At the DFT-r2SCAN level, layered perovskite Sr2IrO4 shows an optical transmission window width above the lowest-energy plasmon of 0.69 eV, a width of the spectral range with hyperbolic behavior of 0.85 eV, a CIELAB chroma of 4, a L* colour parameter of 55, a CIELAB red–green component of -3 and a b* color value (+ yellow, − blue) of -3.

According to DFT-r2SCAN, SrNiH3 (P63/mmc) has an optical transmission window width above the lowest-energy plasmon of 0.09 eV, a width of the spectral range with hyperbolic behavior of 0.00 eV, a CIELAB chroma of 3, a L* colour parameter of 56, a CIELAB red–green component of -3 and a b* color value (+ yellow, − blue) of -1.

At the DFT-r2SCAN level, Li3BC2 (C2/m) shows an optical transmission window width above the lowest-energy plasmon of 0.00 eV, a width of the spectral range with hyperbolic behavior of 0.45 eV, a CIELAB chroma of 33, a L* colour parameter of 87, a CIELAB red–green component of 2 and a b* color value (+ yellow, − blue) of 33.